Q: What does r²SCAN give for Ti$_{4}$GeSi (space group P4/mcc, tetragonal)?
A: The interband ε$_{2}$ at 0.5 eV is 46, the interband ε$_{2}$ at 0.75 eV is 40, the interband ε$_{2}$ at 1 eV is 32, the interband ε$_{2}$ at 1.25 eV is 27, the interband ε$_{2}$ at 1.5 eV is 23 and the interband ε$_{2}$ at 2 eV is 21.

Task: estimate the r²SCAN result for CrIr (space group Cmmm, orthorhombic).
Answer: interband ε$_{2}$ at 3 eV 35 and interband ε$_{2}$ at 5 eV 11

Q: What does r²SCAN give for Mg$_{3}$Pd$_{2}$Pt (space group P-3m1, trigonal)?
A: The interband ε$_{2}$ at 0.5 eV is 103, the interband ε$_{2}$ at 0.75 eV is 28, the interband ε$_{2}$ at 1 eV is 15, the interband ε$_{2}$ at 1.25 eV is 10, the interband ε$_{2}$ at 1.5 eV is 9.7 and the interband ε$_{2}$ at 2 eV is 10.

Q: What does r²SCAN give for Ag$_{5}$Au$_{2}$Ga$_{2}$ (space group C2/m, monoclinic)?
A: The interband ε$_{2}$ at 3 eV is 6.3 and the interband ε$_{2}$ at 5 eV is 4.0.

Q: What does r²SCAN give for Nb$_{2}$RhGa (space group Pmmm, orthorhombic)?
A: The interband ε$_{2}$ at 0.5 eV is 56, the interband ε$_{2}$ at 0.75 eV is 44, the interband ε$_{2}$ at 1 eV is 33, the interband ε$_{2}$ at 1.25 eV is 29, the interband ε$_{2}$ at 1.5 eV is 27 and the interband ε$_{2}$ at 2 eV is 26.

Q: What does r²SCAN give for Ta4Ru5Sn (space group P4/mmm)?
A: The interband ε$_{2}$ at 3 eV is 26 and the interband ε$_{2}$ at 5 eV is 14.

Task: estimate the r²SCAN result for Cu$_{2}$Au$_{4}$AlSn (space group R-3m, rhombohedral).
Answer: interband ε$_{2}$ at 0.5 eV 64, interband ε$_{2}$ at 0.75 eV 40, interband ε$_{2}$ at 1 eV 29, interband ε$_{2}$ at 1.25 eV 26, interband ε$_{2}$ at 1.5 eV 24 and interband ε$_{2}$ at 2 eV 17

Task: estimate the r²SCAN result for TiP-type ZrAs.
Answer: interband ε$_{2}$ at 3 eV 12 and interband ε$_{2}$ at 5 eV 9.5

Q: What does r²SCAN give for BaPd$_{2}$Si (space group R-3m, rhombohedral)?
A: The interband ε$_{2}$ at 3 eV is 5.7 and the interband ε$_{2}$ at 5 eV is 5.5.

Q: What does r²SCAN give for Y$_{6}$SnP$_{2}$Se$_{3}$ (space group C2/m, monoclinic)?
A: The interband ε$_{2}$ at 3 eV is 6.8 and the interband ε$_{2}$ at 5 eV is 7.4.

Task: estimate the r²SCAN result for LaSc$_{2}$Pd$_{4}$Zn (space group R-3m, rhombohedral).
Answer: interband ε$_{2}$ at 0.5 eV 77, interband ε$_{2}$ at 0.75 eV 71, interband ε$_{2}$ at 1 eV 55, interband ε$_{2}$ at 1.25 eV 31, interband ε$_{2}$ at 1.5 eV 18 and interband ε$_{2}$ at 2 eV 7.5

Q: What does r²SCAN give for Sc$_{6}$CuGa$_{5}$ (space group Cmmm, orthorhombic)?
A: The interband ε$_{2}$ at 0.5 eV is 17, the interband ε$_{2}$ at 0.75 eV is 13, the interband ε$_{2}$ at 1 eV is 18, the interband ε$_{2}$ at 1.25 eV is 30, the interband ε$_{2}$ at 1.5 eV is 34 and the interband ε$_{2}$ at 2 eV is 25.

Task: estimate the r²SCAN result for ZrNiSi2 (space group Cmcm).
Answer: interband ε$_{2}$ at 3 eV 16 and interband ε$_{2}$ at 5 eV 12

Task: estimate the r²SCAN result for Ti$_{2}$GaN (space group P6$_{3}$/mmc, hexagonal).
Answer: interband ε$_{2}$ at 0.5 eV 29, interband ε$_{2}$ at 0.75 eV 33, interband ε$_{2}$ at 1 eV 33, interband ε$_{2}$ at 1.25 eV 25, interband ε$_{2}$ at 1.5 eV 24 and interband ε$_{2}$ at 2 eV 22

Q: What does r²SCAN give for Sc2Ni3Ru (space group P63/mmc)?
A: The interband ε$_{2}$ at 3 eV is 18 and the interband ε$_{2}$ at 5 eV is 7.4.

Task: estimate the r²SCAN result for PaCuPO (space group P4/nmm, tetragonal).
Answer: interband ε$_{2}$ at 3 eV 8.6 and interband ε$_{2}$ at 5 eV 10

Q: What does r²SCAN give for NdAgAs$_{2}$ (space group P4/nmm, tetragonal)?
A: The interband ε$_{2}$ at 3 eV is 10 and the interband ε$_{2}$ at 5 eV is 8.3.

Q: What does r²SCAN give for Heusler Co$_{2}$TaAl?
A: The interband ε$_{2}$ at 0.5 eV is 12, the interband ε$_{2}$ at 0.75 eV is 15, the interband ε$_{2}$ at 1 eV is 13, the interband ε$_{2}$ at 1.25 eV is 12 and the interband ε$_{2}$ at 1.5 eV is 11.

Q: What does r²SCAN give for Nb$_{5}$Mo$_{4}$Pt (space group P4/mmm, tetragonal)?
A: The interband ε$_{2}$ at 3 eV is 20 and the interband ε$_{2}$ at 5 eV is 18.

Task: estimate the r²SCAN result for Sc4RuIr2 (space group R-3m).
Answer: interband ε$_{2}$ at 0.5 eV 70, interband ε$_{2}$ at 0.75 eV 54, interband ε$_{2}$ at 1 eV 45, interband ε$_{2}$ at 1.25 eV 33, interband ε$_{2}$ at 1.5 eV 23 and interband ε$_{2}$ at 2 eV 13

Task: estimate the r²SCAN result for MgCuAuGa (space group F-43m).
Answer: interband ε$_{2}$ at 0.5 eV 30, interband ε$_{2}$ at 0.75 eV 22, interband ε$_{2}$ at 1 eV 8.8, interband ε$_{2}$ at 1.25 eV 6.9, interband ε$_{2}$ at 1.5 eV 8.7 and interband ε$_{2}$ at 2 eV 30

Q: What does r²SCAN give for Sc$_{2}$TiAuN (space group P4/mmm, tetragonal)?
A: The interband ε$_{2}$ at 3 eV is 11 and the interband ε$_{2}$ at 5 eV is 8.1.

Q: What does r²SCAN give for NbNiRhGa (space group I-4m2, tetragonal)?
A: The interband ε$_{2}$ at 3 eV is 24 and the interband ε$_{2}$ at 5 eV is 11.

Q: What does r²SCAN give for MgHf3 (space group I4/mmm)?
A: The interband ε$_{2}$ at 0.5 eV is 79, the interband ε$_{2}$ at 0.75 eV is 60, the interband ε$_{2}$ at 1 eV is 51, the interband ε$_{2}$ at 1.25 eV is 38, the interband ε$_{2}$ at 1.5 eV is 31 and the interband ε$_{2}$ at 2 eV is 21.